Calculated properties

r2SCAN with HSE06 band edges predicts that the point defect Hᵢ in BiMgVO₅ (P2₁/c, No. 14) has a 0–0 transition energy for hole capture starting from charge state 0 of 3.21 eV, a reorganisation energy λ for hole capture by a centre of charge 0 of 1.15 eV, a mean phonon energy of the q → q + 1 hole-capture transition with q = 0 of 77 meV, a lower-bound Huang-Rhys factor for capture of a hole by the defect with charge 0 of 14.9, a ΔEb (classical, nonradiative hole capture, q = 0) of 0.92 eV and a vertical emission energy for radiative hole capture by the 0 state of 2.06 eV.
r2SCAN meta-GGA gives BaLa4Au5 (P4/mmm) a shear elastic modulus of 19.5 GPa, a modulus of elasticity in tension of 53.1 GPa, a Poisson ratio (ν) of 0.36, a calculated density of 10 g/cc, a bulk modulus of 62.6 GPa and an elastic anisotropy (universal index) of 0.05.